CuInSn (R$\bar{3}$m) / DFT-r2SCAN / phonon-induced electrical resistivity parallel to the basal plane at room temperature 8.618 uOhm cm / phonon contribution to the c-axis resistivity at room temperature 8.094 uOhm cm / dimensionless electron–phonon coupling λ$_{el}$-ph 0.401 / mean free path l$_{e}$ of conduction electrons at room temperature 13.79 nm
YPt$_{5}$Te (P4/mmm) / DFT-r2SCAN / phonon-induced electrical resistivity parallel to the basal plane at room temperature 36.47 uOhm cm / phonon contribution to the c-axis resistivity at room temperature 32.81 uOhm cm / dimensionless electron–phonon coupling λ$_{el}$-ph 0.416 / mean free path l$_{e}$ of conduction electrons at room temperature 6.526 nm
TaTiVN$_{3}$ (P3) / DFT-r2SCAN / phonon-induced electrical resistivity parallel to the basal plane at room temperature 40.75 uOhm cm / phonon contribution to the c-axis resistivity at room temperature 30.25 uOhm cm / dimensionless electron–phonon coupling λ$_{el}$-ph 0.336 / mean free path l$_{e}$ of conduction electrons at room temperature 7.221 nm
ZrRh$_{2}$Cu (P4/mmm) / DFT-r2SCAN / phonon-induced electrical resistivity parallel to the basal plane at room temperature 17.39 uOhm cm / phonon contribution to the c-axis resistivity at room temperature 25.64 uOhm cm / dimensionless electron–phonon coupling λ$_{el}$-ph 0.299 / mean free path l$_{e}$ of conduction electrons at room temperature 7.554 nm